Calculated properties

wurtzite GaN, complex formed by O on the N site and S on the N site by r²SCAN -> metastable (0/+) CTL above the VBM 2.38 eV